First-principles data

r2SCAN predicts that monoclinic WTiHf2C4 (space group C2/m) has a volume of the conventional unit cell (Z = 2) of 180.0 Å³.